Simulation summary

compound; space group; method; remark; result
ordered Mg0.5Cd0.5Ag(110); Fm-3m; RPBE; on (110), next to Ag and Mg; "RPBE activation energy for H2 dissociation from the gas phase 1.27 eV; RPBE energy of the H2 dissociation transition state relative to the gas-phase molecule and clean surface 1.27 eV; E_ads(dissociated H2, adjacent fragments, RPBE) 0.54 eV"
ordered La4Sb2.5As0.5; I-4; r2SCAN+rVV10; metallic, and in good metals electrons carry most of the heat; "B/G 2.01; speed of sound (longitudinal) 3.85 km/s; S-wave velocity VS 2.11 km/s; average acoustic velocity 2.35 km/s; characteristic Debye temperature Θ 221 K; minimum lattice thermal conductivity 0.45 W/mK"